In2PSb (space group P-4m2, No. 115), external pressure of 6 GPa by HSEsol => electronic density of states near the Fermi level (within about 0.2 eV) 0.324 states/eV per atom, average Fermi velocity 11.63 10⁵ m/s
Sc3ZrN3 (space group I-43m, No. 217), Br_i by DFT (r2SCAN) => change in total magnetic moment of the cell on adding one Br atom 0.00 μ_B
AgGe13Si17P (space group Pm) by DFT (r2SCAN) => PDOS(E_F) of silver 4d orbitals per eV per atom of Ag 0.28, PDOS(E_F) of germanium 4s orbitals per eV per atom of Ge 0.011, PDOS(E_F) of germanium 4p orbitals per eV per atom of Ge 0.040, PDOS(E_F) of silicon 3p orbitals per eV per atom of Si 0.13, PDOS(E_F) of phosphorus 3p orbitals per eV per atom of P 0.44
Sr2PdZn3Ga4 (space group P-4m2) by DFT (r2SCAN) => ε_2^inter(0.5 eV) 77, ε_2^inter(0.75 eV) 41, ε_2^inter(1 eV) 24, ε_2^inter(1.25 eV) 23, ε_2^inter(1.5 eV) 32, ε_2^inter(2 eV) 13
BiCoSe (space group P213, No. 198) by hybrid DFT (HSE06) => theoretical minimum direct energy gap 0.94 eV, theoretical electronic band gap E_g with SOC included 0.65 eV, theoretical smallest direct gap including spin–orbit coupling (SOC) 0.84 eV
rhombohedral MoB2, Mo 3d5/2 core level by hybrid DFT (HSE06) => Fermi-level-referenced binding energy (BE) 227.10 eV
c-BN, C_N by hybrid DFT (HSE06) => (+/0) CTL above the VBM 0.31 eV, donor ionization energy (+/0) 5.48 eV, acceptor ionization energy (0/−) 1.00 eV, (0/−) CTL below the CBM 4.79 eV
Ba2AuCu2 (space group R-3m) by HSE12 (remark: doubtful) => electronic density of states near the Fermi level (within about 0.2 eV) 0.519 states/eV per atom
Ce2Ir3Be (space group R-3m, No. 166) by DFT (r2SCAN) => density of states at the Fermi level 0.84 per eV per atom
NaCaLaF6 (space group P3, No. 143), biaxially strained by -3% in the (0001) plane by DFT (r2SCAN) => relative change in the (0001) interplanar spacing 2.570 %
NbSeI (space group R3m, No. 160) by r2SCAN+rVV10 and HSE06 => low-frequency dielectric constant 9
NbSe2IBr (space group P-1, No. 2), two-dimensional crystal, thickness 1 layer by r2SCAN+D3(BJ) => cleavage energy E_cl 0.3 J/m²
KTl2NiBr6 (space group P21/c, No. 14) by r2SCAN+U+rVV10 => theoretical electronic band gap E_g with SOC included 0.00 eV
RuOF3 (space group P212121) by DFT (r2SCAN) => energy separation to the next valence band of the same spin 0.00 eV
Sr2AlZrO6 (space group Fm-3m, No. 225) by hybrid DFT (HSE06) => magnitude of the largest O magnetic moment within atomic spheres 0.17 μ_B
InGaAl3Sb5 (space group R3m), R3m order with 29% unlike pairs by DFT (r2SCAN) => volume per atom 31 Å^3/atom
C14H18CuN4O14 (space group P-1) by r2SCAN+rVV10 => n-type DOS effective mass 14 m₀, effective density of states at the conduction band edge at 300 K 1.3e+21 cm⁻³, separation between the lowest conduction band and the next one of the same spin 1.03 eV, absolute energy difference between the majority- and minority-spin conduction band edges 1.06 eV, density of states effective mass of holes 10 m₀, effective density of states at the valence band edge at 300 K 8.3e+20 cm⁻³
Co4PdNi (space group P-6m2, No. 187) by DFT (r2SCAN) => volume per atom 12 Å^3/atom
Pb3U2Se8 (space group C2/m, No. 12) by r2SCAN+rVV10 => occupation n_6s per Pb atom 1.9, occupied Pb 6s band centre relative to the VBM -6.96 eV, occupation n_6p per Pb atom 1.6, occupation n_6d per U atom 2.6, occupation n_5f per U atom 2.8, occupied U 5f band centre relative to the VBM -0.91 eV
K2AuBi (space group Cmcm), holes by r2SCAN with spin–orbit coupling (remark: The undoped crystal's own electrons and holes change the coefficient by 10 μV/K or more up to 10¹⁸ per cm³ at 900 K, and the second set's often at heavier doping and lower temperature too. Those values hang on the gap, and on giving electrons and holes the same relaxation time. r2SCAN usually makes a gap too narrow. HSE06 gives these bands a gap of 1.28 eV) => max. power factor/τ (T = 300 K) 21 ×10¹⁰ W/(m K² s), max. power factor/τ (T = 600 K) 40 ×10¹⁰ W/(m K² s), max. power factor/τ (T = 900 K) 47 ×10¹⁰ W/(m K² s)
Zr4SiC2Sb (space group P-6m2, No. 187) by DFT-PBEsol => bulk modulus B 154 GPa
K2MgCdSb2 (space group P-4m2) by r2SCAN+rVV10 => Pugh's ductility index (B/G) 1.70, longitudinal wave velocity 3.45 km/s, transverse sound velocity 1.98 km/s, mean sound velocity v_m 2.20 km/s, θ_D 208 K, κ_L,min 0.42 W/(m K)
K2NaHTe (space group P4/mmm, No. 123) by r2SCAN+rVV10 => nearest-neighbour Na–H distance 2.48 angstrom, nearest-neighbour K–H distance 2.61 angstrom, nearest-neighbour K–Te distance 3.60 angstrom
Ba5Gd8Zn4O21 (space group I4/m, No. 87) by DFT (r2SCAN) => E above hull 0.0 meV per atom, atomisation energy per atom 5.92 eV/atom, mass per unit volume 7.58 g/cm³
YPd8P2 (space group C2/m, No. 12) by DFT (r2SCAN) => R at λ = 450 nm 55 %, R at λ = 550 nm 57 %, R at λ = 633 nm 62 %, R at λ = 650 nm 62 %
Ni9AuSi2 (space group P4/mmm, No. 123) by DFT (r2SCAN) => volume per atom 11 Å^3/atom
PtN2S2 (space group C2/m, No. 12), V_S by r2SCAN+rVV10 with HSE06 band edges => zero-phonon line for electron capture in charge state +1 2.00 eV, Franck-Condon shift d_FC for capture of an electron by a center of charge +1 0.05 eV, emission peak energy for radiative electron capture in charge state +1 1.95 eV, PL band width W(300 K) for electron capture by the +1 state 0.12 eV
Hf5TiC6 (space group C2/m, No. 12) by PBEsol+DMFT at 600 K with a fixed double counting, paramagnetic => E_g (DMFT, paramagnetic) 0.0 eV, DMFT mass enhancement 1.01, Sommerfeld coefficient γ per formula unit from DMFT 4.1 mJ/(mol K²), max. local √⟨m_z²⟩ (DMFT) 1.47 μ_B, maximum single-axis long-lived local moment of the paramagnetic phase from DMFT 0.00 μ_B
BaCu2O2 (space group I41/amd, No. 141), Hg_Cu, 1 of 12 replaced by hybrid DFT (HSE06) => theoretical widest gap in the density of states around E_F 1.011 eV, theoretical highest occupied to lowest unoccupied eigenvalue gap 1.011 eV, total magnetization of the cell 1 μ_B, maximum local spin moment 0.197 μ_B
Cs2TiClBr5 (100) surface (space group I4mm, No. 107), 11.2 Å thick by hybrid DFT (HSE06) => mean NN distance 2.739 angstrom, distance between the top and bottom atomic planes of the slab 11.19 angstrom, shortest nearest-neighbor distance 2.320 angstrom
MgHf2Au3 (space group P4/mmm, No. 123) by hybrid DFT (HSE06) => lowest ω_opt(Γ) (< 0 if imaginary) 49.13 cm^-1
LiRuAs2O6 (space group R3, No. 146) by DFT (r2SCAN) (remark: not the ground state; doubtful) => CBM effective mass 1.74 m₀